At the r²SCAN+rVV10 level, BaAgBiTe3 [P21/m] shows a distance to the convex hull of 4 meV per atom, an atomization energy per atom of 3.42 eV atom⁻¹, a volumetric mass density of 6.78 g/cm3 and a formation energy per atom including spin-orbit coupling of -0.797 eV atom⁻¹.
At the r²SCAN+rVV10 level, C24H24MnN2O8 [P-1] shows a distance to the convex hull of 146 meV per atom, an atomization energy per atom of 5.07 eV atom⁻¹ and a volumetric mass density of 1.70 g/cm3.
At the r²SCAN+U level, Sr3Cr(BO3)3 [R-3] shows a distance to the convex hull of 0.0 meV per atom and a volumetric mass density of 4.38 g/cm3.
According to r²SCAN+rVV10, Cl₆Fr₂Os [Fm3̄m, no. 225] has a distance to the convex hull of 0.0 meV per atom and a volumetric mass density of 5.18 g/cm3.
At the r2SCAN meta-GGA level, CuS₇SnY₃ [P6₃, no. 173] shows a distance to the convex hull of 15 meV per atom, an atomization energy per atom of 5.01 eV atom⁻¹, a volumetric mass density of 4.35 g/cm3 and a formation energy per atom including spin-orbit coupling of -1.661 eV atom⁻¹. When it is measured, the density is 4.468 g/cm³ (hexagonal, X-ray density).
At the r2SCAN meta-GGA level, Li4As2O7 [P-1] shows a distance to the convex hull of 8 meV per atom, an atomization energy per atom of 4.39 eV atom⁻¹ and a volumetric mass density of 3.19 g/cm3.
According to r²SCAN+rVV10, CdPSSe₂ [C2/m, no. 12] has a distance to the convex hull of 1 meV per atom, an atomization energy per atom of 3.13 eV atom⁻¹ and a volumetric mass density of 4.61 g/cm3.
At the r2SCAN meta-GGA level, AlFeMnS₄ [P4₁22, no. 91] shows a distance to the convex hull of 35 meV per atom, an atomization energy per atom of 4.27 eV atom⁻¹ and a volumetric mass density of 3.41 g/cm3.
According to r2SCAN meta-GGA, MgN₂Sn [I4̄2d, no. 122] has a distance to the convex hull of 21 meV per atom, an atomization energy per atom of 4.12 eV atom⁻¹, a volumetric mass density of 5.09 g/cm3 and a formation energy per atom including spin-orbit coupling of -0.476 eV atom⁻¹.
At the r²SCAN+U level, Br₄NaNp [Imma, no. 74] shows a distance to the convex hull of 46 meV per atom and a volumetric mass density of 4.32 g/cm3.
At the r²SCAN+rVV10 level, AlBa₂Te₅Y [Cmc2₁, no. 36] shows a distance to the convex hull of 0.0 meV per atom, an atomization energy per atom of 4.39 eV atom⁻¹, a volumetric mass density of 5.35 g/cm3 and a formation energy per atom including spin-orbit coupling of -1.593 eV atom⁻¹.
At the r²SCAN+U level, AgCl₅CsPu [C2/c, no. 15] shows a distance to the convex hull of 28 meV per atom and a volumetric mass density of 3.98 g/cm3.
According to r2SCAN meta-GGA, AsOSmZn [P4/nmm, no. 129] (remark: 4f levels left out) has a distance to the convex hull of 0.0 meV per atom and a volumetric mass density of 7.11 g/cm3.
According to r2SCAN meta-GGA, Ce₂LiNa₃O₆ [C2/m, no. 12] has a distance to the convex hull of 40 meV per atom, an atomization energy per atom of 5.16 eV atom⁻¹ and a volumetric mass density of 4.55 g/cm3.
According to r2SCAN meta-GGA, Li₂S₃Te [P2₁/c, no. 14] has a distance to the convex hull of 0.0 meV per atom, an atomization energy per atom of 3.18 eV atom⁻¹, a volumetric mass density of 3.19 g/cm3 and a formation energy per atom including spin-orbit coupling of -0.792 eV atom⁻¹.
According to r²SCAN+rVV10, CeI₆Na₂ [R3̄, no. 148] has a distance to the convex hull of 26 meV per atom, an atomization energy per atom of 3.07 eV atom⁻¹, a volumetric mass density of 4.43 g/cm3 and a formation energy per atom including spin-orbit coupling of -1.362 eV atom⁻¹.